DFT results

## α-magnesium orthosilicate
DFT (r2SCAN) results
unit cell volume (28 atoms): 287.6 Å³
volume per atom: 10.27 Å³

## tetragonal CsNaSe (cesium sodium selenide) [#129]
DFT (PBEsol) results
unit cell volume (6 atoms): 195.6 Å³

## rhombohedral SrCa3Hf4Sb8 (strontium calcium hafnium antimonide) [#166]
PET-OMat-S (machine-learned potential) results
unit cell volume (hexagonal axes): 1375 Å³
number of formula units Z: 3
volume per atom: 28.65 Å³

## cubic SrNbS3 (strontium niobium sulfide) [#221]
DFT (r2SCAN) results
unit cell volume (Z = 1): 113.2 Å³

## monoclinic ZrSn2S5Se [#8]
HSE06+D3 results
unit cell volume (Z = 2): 433.8 Å³
volume per atom: 24.10 Å³

## rhombohedral Mg-Ni-In compound Mg2Ni5In3 [#166]
DFT (PBEsol) results
unit cell volume (hexagonal axes, 30 atoms): 429.9 Å³
volume per atom: 14.33 Å³

## tetragonal Hf-Rh-Zn compound Hf2RhZn [#123]
PET-OMAD-S (machine-learned potential) results
unit cell volume (4 atoms): 68.87 Å³
volume per atom: 17.22 Å³

## orthorhombic LuMoI2Cl4 [#51]
r²SCAN+U results
unit cell volume: 562.4 Å³
number of atoms in the cell: 16
volume per atom: 35.15 Å³

## tetragonal Ni4S (nickel sulfide) [#114]
SevenNet-l3i5 (machine-learned potential) results
unit cell volume: 112.0 Å³
number of atoms in the cell: 10
volume per atom: 11.20 Å³

## TiGe3 [P21/m]
DFT (r2SCAN) results
unit cell volume: 1550 Å³
number of atoms in the cell: 80

## rhombohedral TlCoS2 (thallium cobalt sulfide) [#166]
r²SCAN+rVV10 results
unit cell volume (hexagonal axes, Z = 3): 220.2 Å³
volume per atom: 18.35 Å³

## SrRhO2 [Cmcm]
DFT (r2SCAN) results
unit cell volume: 241.9 Å³
number of formula units Z: 4

## tetragonal Ta-Nb-Ru compound TaNbRu2 [#123]
DFT (PBEsol) results
unit cell volume: 62.23 Å³
number of formula units Z: 1

## trigonal In2AlNAs2 [#164]
WC results
unit cell volume (6 atoms): 106.3 Å³

## IrAsF6 [R-3]
hybrid DFT (HSE06) results
unit cell volume (hexagonal axes): 338.1 Å³
number of formula units Z: 3
volume per atom: 14.09 Å³

## HfSn2S5Se [P3m1]
r²SCAN+D3(BJ) results
unit cell volume (9 atoms): 209.1 Å³

## orthorhombic calcium metaborate [#66]
SCAN+rVV10 results
unit cell volume (Z = 4): 266.7 Å³
volume per atom: 9.526 Å³

## In2TaAlB8 [P6/mmm]
DFT (r2SCAN) results
unit cell volume: 136.0 Å³
number of atoms in the cell: 12
volume per atom: 11.34 Å³

## SnTaN2 [P63/mmc]
DFT (r2SCAN) results
unit cell volume (8 atoms): 109.9 Å³

## CaAl2Se2Te2 [Cccm]
mBEEF results
unit cell volume (Z = 4): 831.8 Å³
volume per atom: 29.71 Å³

## tetragonal La3AuN3 (lanthanum gold nitride) [#123]
MACE-MPA-0 (machine-learned potential) results
unit cell volume: 129.9 Å³
number of atoms in the cell: 7

## monoclinic Zr-Pb compound ZrPb2 [#11]
PET-OMAD-S (machine-learned potential) results
unit cell volume (Z = 2): 148.2 Å³

## rhombohedral LaAgO2 (lanthanum silver oxide) [#166]
r²SCAN+D3(BJ) results
unit cell volume (hexagonal axes, 12 atoms): 230.1 Å³

## monoclinic ScCoNi3As4 (scandium cobalt nickel arsenide) [#6]
r²SCAN+rVV10 results
unit cell volume (Z = 6): 787.3 Å³
volume per atom: 14.58 Å³

## tetragonal Ge2TiSnO6 [#99]
DFT (PBEsol) results
unit cell volume (10 atoms): 128.5 Å³

## orthorhombic Ba-Ag-Zn compound BaAg2Zn2 [#69]
HISS results
unit cell volume (20 atoms): 480.7 Å³

## monoclinic MgY2F8 (magnesium yttrium fluoride) [#12]
SCAN+rVV10 results
unit cell volume: 278.7 Å³
number of formula units Z: 2

## HfZrSe4 [P2/m]
PBE+D3(BJ) results
unit cell volume: 145.8 Å³
number of formula units Z: 1

## K2AuBr4 [P4/mmm]
WC results
unit cell volume (Z = 1): 235.6 Å³
volume per atom: 33.66 Å³

## Hf2CN [R-3m]
SevenNet-l3i5 (machine-learned potential) results
unit cell volume (hexagonal axes): 145.6 Å³
number of formula units Z: 3
volume per atom: 12.14 Å³

## rhombohedral Fe-Ga-Al compound Fe3GaAl [#166]
DFT (r2SCAN) results
unit cell volume (hexagonal axes): 409.8 Å³
number of formula units Z: 6
volume per atom: 13.66 Å³

## orthorhombic Mg2Pb3S3Se2 [#44]
DFT (r2SCAN) results
unit cell volume: 488.3 Å³
number of atoms in the cell: 20